Computed values

La2Rh5Ge4 [Fmmm] / DFT (r2SCAN) / bare Drude plasma energy 3.44 eV / lowest unscreened intraband plasma energy over electric-field directions 2.41 eV / first (lowest) plasmon energy 12.58 eV / percentage of solar radiation absorbed by an opaque slab 46 % / luminous transmittance of a 10 nm thick film 30 % / width of the photon-energy range with hyperbolic dispersion 0.00 eV
Sc4Ru2ZnGa [R-3m, #166] / DFT (r2SCAN) / bare Drude plasma energy 4.33 eV / first (lowest) plasmon energy 13.66 eV / percentage of solar radiation absorbed by an opaque slab 45 % / luminous transmittance of a 10 nm thick film 28 % / width of the photon-energy range with hyperbolic dispersion 0.00 eV / ⟨ε2^inter⟩ (800–2500 nm) 31
Sc8C3OSe4 [R-3m, #166] / DFT (r2SCAN) / bare Drude plasma energy 3.22 eV / lowest unscreened intraband plasma energy over electric-field directions 2.46 eV / first (lowest) plasmon energy 1.14 eV / photon-energy span of the clear window above the plasmon 0.29 eV / percentage of solar radiation absorbed by an opaque slab 65 % / luminous transmittance of a 10 nm thick film 43 %
LaPt2Ge [Pnma, #62] / DFT (r2SCAN) / bare Drude plasma energy 2.20 eV / lowest unscreened intraband plasma energy over electric-field directions 1.88 eV / first (lowest) plasmon energy 12.97 eV / percentage of solar radiation absorbed by an opaque slab 47 % / luminous transmittance of a 10 nm thick film 20 % / width of the photon-energy range with hyperbolic dispersion 0.00 eV
Sr2NiPdIn4 [Amm2] / DFT (r2SCAN) / bare Drude plasma energy 3.94 eV / lowest unscreened intraband plasma energy over electric-field directions 3.46 eV / first (lowest) plasmon energy 11.16 eV / quasi-static Q_LSPR (−ε1/ε2) at 633 nm 0.07 / percentage of solar radiation absorbed by an opaque slab 41 % / luminous transmittance of a 10 nm thick film 29 %
SrPdAgSb2 [I-4m2] / r²SCAN+rVV10 / bare Drude plasma energy 4.16 eV / first (lowest) plasmon energy 12.92 eV / quasi-static Q_LSPR (−ε1/ε2) at 633 nm 0.21 / percentage of solar radiation absorbed by an opaque slab 51 % / width of the photon-energy range with hyperbolic dispersion 0.00 eV
Y3Ni4Zn4 [Immm] / DFT (r2SCAN) / bare Drude plasma energy 3.55 eV / lowest unscreened intraband plasma energy over electric-field directions 2.78 eV / first (lowest) plasmon energy 13.63 eV / quasi-static Q_LSPR (−ε1/ε2) at 633 nm 0.41 / percentage of solar radiation absorbed by an opaque slab 33 % / luminous transmittance of a 10 nm thick film 22 %
LaIrAl [Pnma, #62] / DFT (r2SCAN) / bare Drude plasma energy 3.63 eV / lowest unscreened intraband plasma energy over electric-field directions 2.50 eV / first (lowest) plasmon energy 14.11 eV / quasi-static Q_LSPR (−ε1/ε2) at 633 nm 0.04 / percentage of solar radiation absorbed by an opaque slab 42 % / luminous transmittance of a 10 nm thick film 26 %
NbMn4P2 [P42/mnm] / DFT (r2SCAN) / bare Drude plasma energy 2.34 eV / lowest unscreened intraband plasma energy over electric-field directions 2.06 eV / first (lowest) plasmon energy 21.48 eV / percentage of solar radiation absorbed by an opaque slab 42 % / luminous transmittance of a 10 nm thick film 21 % / width of the photon-energy range with hyperbolic dispersion 0.00 eV
ScPd5Au6 [Immm] / DFT (r2SCAN) / bare Drude plasma energy 5.01 eV / lowest unscreened intraband plasma energy over electric-field directions 4.88 eV / quasi-static Q_LSPR (−ε1/ε2) at 633 nm 0.23 / percentage of solar radiation absorbed by an opaque slab 37 % / luminous transmittance of a 10 nm thick film 25 % / width of the photon-energy range with hyperbolic dispersion 0.00 eV
Cu2PdGe [Fmmm, #69] / DFT (r2SCAN) / bare Drude plasma energy 6.37 eV / lowest unscreened intraband plasma energy over electric-field directions 5.41 eV / first (lowest) plasmon energy 16.61 eV / quasi-static Q_LSPR (−ε1/ε2) at 633 nm 0.66 / percentage of solar radiation absorbed by an opaque slab 32 % / luminous transmittance of a 10 nm thick film 33 %
MoCoGa [I4mm] / DFT (r2SCAN) / bare Drude plasma energy 4.41 eV / lowest unscreened intraband plasma energy over electric-field directions 3.29 eV / first (lowest) plasmon energy 20.63 eV / percentage of solar radiation absorbed by an opaque slab 42 % / luminous transmittance of a 10 nm thick film 15 % / width of the photon-energy range with hyperbolic dispersion 0.00 eV